Computed values

| Formula | Space group | Theory | Result |
|---|---|---|---|
| Sc3OsO | Cmcm | r2SCAN | field gradient Vzz (O) 2.05 ×10²¹ V/m²; field gradient's asymmetry (O) 0.60; quadrupole coupling size (O) 1.27 MHz; highest NQR line (O) 0.359 MHz |
| Sc3AgAl2 | P4/mmm | r2SCAN | field gradient Vzz (Ag) 0.51 ×10²¹ V/m²; field gradient's asymmetry (Ag) 0.00; field gradient Vzz (Al) -1.27 ×10²¹ V/m²; field gradient's asymmetry (Al) 0.00; quadrupole coupling size (Al) 4.49 MHz; highest NQR line (Al) 1.35 MHz |
| tetragonal ZrRu$_{2}$Zn | #123 | r2SCAN | field gradient Vzz (Zr) 0.34 ×10²¹ V/m²; field gradient's asymmetry (Zr) 0.00; quadrupole coupling size (Zr) 1.43 MHz; highest NQR line (Zr) 0.428 MHz; field gradient Vzz (Ru) -7.08 ×10²¹ V/m²; field gradient's asymmetry (Ru) 0.30 |
| orthorhombic ScNiRuIn | #47 | r2SCAN | field gradient Vzz (In) -8.71 ×10²¹ V/m²; field gradient's asymmetry (In) 0.33; quadrupole coupling size (In) 162 MHz; highest NQR line (In) 26.8 MHz |
| tetragonal Ni$_{6}$GaSb | #123 | r2SCAN | field gradient Vzz (Ga) -0.32 ×10²¹ V/m²; field gradient's asymmetry (Ga) 0.00; quadrupole coupling size (Ga) 1.30 MHz; highest NQR line (Ga) 0.652 MHz; field gradient Vzz (Sb) 3.26 ×10²¹ V/m²; field gradient's asymmetry (Sb) 0.00 |
| orthorhombic Ca$_{4}$Bi$_{6}$O$_{13}$ | #38 | r2SCAN | field gradient Vzz (Ca) 1.85 ×10²¹ V/m²; field gradient's asymmetry (Ca) 0.15; quadrupole coupling size (Ca) 1.82 MHz; highest NQR line (Ca) 0.390 MHz |
| monoclinic NdWO$_{4}$Cl | #12 | r2SCAN | field gradient Vzz (W) 18.5 ×10²¹ V/m²; field gradient's asymmetry (W) 0.20; field gradient Vzz (Cl) 3.21 ×10²¹ V/m²; field gradient's asymmetry (Cl) 0.40; quadrupole coupling size (Cl) 6.34 MHz; highest NQR line (Cl) 3.26 MHz |
| hexagonal Sc$_{3}$RhGa$_{3}$Ge$_{2}$ | #189 | r2SCAN | field gradient Vzz (Ga) -8.90 ×10²¹ V/m²; field gradient's asymmetry (Ga) 0.34; quadrupole coupling size (Ga) 36.8 MHz; highest NQR line (Ga) 18.8 MHz; field gradient Vzz (Ge) -8.37 ×10²¹ V/m²; field gradient's asymmetry (Ge) 0.00 |
| hexagonal AgTaS$_{2}$ | #194 | r2SCAN | field gradient Vzz (Ag) -18.1 ×10²¹ V/m²; field gradient's asymmetry (Ag) 0.00; field gradient Vzz (Ta) -11.0 ×10²¹ V/m²; field gradient's asymmetry (Ta) 0.00; quadrupole coupling size (Ta) 843 MHz; highest NQR line (Ta) 181 MHz |
| tetragonal Sc$_{2}$InAlC | #123 | r2SCAN | field gradient Vzz (Sc) -7.90 ×10²¹ V/m²; field gradient's asymmetry (Sc) 0.16; quadrupole coupling size (Sc) 42.0 MHz; highest NQR line (Sc) 8.98 MHz; field gradient Vzz (In) -4.33 ×10²¹ V/m²; field gradient's asymmetry (In) 0.00 |
| triclinic C$_{15}$H$_{18}$FeLiN | #2 | r²SCAN+rVV10 | field gradient Vzz (Li) 0.32 ×10²¹ V/m²; field gradient's asymmetry (Li) 0.49; quadrupole coupling size (Li) 0.311 MHz; highest NQR line (Li) 0.162 MHz; field gradient Vzz (Fe) 10.9 ×10²¹ V/m²; field gradient's asymmetry (Fe) 0.25 |
| trigonal Na$_{4}$Mg(SCN)$_{6}$ | #163 | r2SCAN | field gradient Vzz (N) -3.76 ×10²¹ V/m²; field gradient's asymmetry (N) 0.18; quadrupole coupling size (N) 1.86 MHz; highest NQR line (N) 1.48 MHz; field gradient Vzz (S) 21.4 ×10²¹ V/m²; field gradient's asymmetry (S) 0.10 |
| hexagonal ThIrAl | #189 | r2SCAN | field gradient Vzz (Th) 29.0 ×10²¹ V/m²; field gradient's asymmetry (Th) 0.75; quadrupole coupling size (Th) 2183 MHz; highest NQR line (Th) 602 MHz; field gradient Vzz (Al) -2.08 ×10²¹ V/m²; field gradient's asymmetry (Al) 0.78 |
| NbVNiIr | Pmmm | r2SCAN | field gradient Vzz (Nb) 2.21 ×10²¹ V/m²; field gradient's asymmetry (Nb) 0.60; quadrupole coupling size (Nb) 17.1 MHz; highest NQR line (Nb) 2.76 MHz; field gradient Vzz (V) -1.08 ×10²¹ V/m² |
| cubic Ga$_{27}$As$_{26}$N | #216 | r2SCAN | field gradient Vzz (N) 0.00 ×10²¹ V/m² |
| tetragonal NiRhO$_{4}$ | #109 | r²SCAN+U | field gradient Vzz (Ni) -0.74 ×10²¹ V/m²; field gradient's asymmetry (Ni) 0.69; quadrupole coupling size (Ni) 2.91 MHz; highest NQR line (Ni) 1.57 MHz; field gradient Vzz (Rh) -11.4 ×10²¹ V/m²; field gradient's asymmetry (Rh) 0.46 |
| tetragonal Mg$_{2}$RhPt$_{3}$Si$_{4}$ | #115 | r2SCAN | field gradient Vzz (Mg) 0.51 ×10²¹ V/m²; field gradient's asymmetry (Mg) 0.09; quadrupole coupling size (Mg) 2.45 MHz; highest NQR line (Mg) 0.735 MHz; field gradient's asymmetry (Rh) 0.00 |
| monoclinic MnTi$_{2}$Te$_{6}$ | #12 | r²SCAN+rVV10 | field gradient Vzz (Mn) 1.59 ×10²¹ V/m²; field gradient's asymmetry (Mn) 0.38; quadrupole coupling size (Mn) 12.7 MHz; highest NQR line (Mn) 3.71 MHz; field gradient Vzz (Ti) -2.09 ×10²¹ V/m²; field gradient's asymmetry (Ti) 0.48 |
| trigonal KTlRhF$_{6}$ | #149 | r2SCAN | field gradient Vzz (Rh) -0.68 ×10²¹ V/m²; field gradient's asymmetry (Rh) 0.00; field gradient Vzz (F) 14.2 ×10²¹ V/m²; field gradient's asymmetry (F) 0.46 |
| monoclinic Ag$_{4}$ZnIn | #12 | r2SCAN | field gradient Vzz (Zn) 2.93 ×10²¹ V/m²; field gradient's asymmetry (Zn) 0.06; quadrupole coupling size (Zn) 8.63 MHz; highest NQR line (Zn) 2.59 MHz; field gradient Vzz (In) 5.07 ×10²¹ V/m²; field gradient's asymmetry (In) 0.21 |
| IrBi₄ | I4₁/a | r²SCAN+rVV10 | field gradient Vzz (Bi) 9.76 ×10²¹ V/m²; field gradient's asymmetry (Bi) 0.59; quadrupole coupling size (Bi) 99.6 MHz; highest NQR line (Bi) 16.1 MHz |
| tetragonal Sr$_{2}$Au$_{3}$Sn$_{4}$Ge | #115 | r2SCAN | field gradient Vzz (Sr) -1.82 ×10²¹ V/m²; field gradient's asymmetry (Sr) 0.88; quadrupole coupling size (Sr) 13.4 MHz; highest NQR line (Sr) 2.09 MHz; field gradient Vzz (Ge) -10.5 ×10²¹ V/m²; field gradient's asymmetry (Ge) 0.00 |
| hexagonal NaV(NH$_{3}$)O$_{3}$ | #173 | r2SCAN | field gradient Vzz (Na) -0.27 ×10²¹ V/m²; field gradient's asymmetry (Na) 0.00; quadrupole coupling size (Na) 0.674 MHz; highest NQR line (Na) 0.337 MHz; field gradient Vzz (V) 7.73 ×10²¹ V/m²; field gradient's asymmetry (V) 0.00 |
| La4SbTe3 | Cmmm | r²SCAN+rVV10 | field gradient Vzz (Sb) -0.95 ×10²¹ V/m²; field gradient's asymmetry (Sb) 0.28; quadrupole coupling size (Sb) 12.5 MHz; highest NQR line (Sb) 3.70 MHz |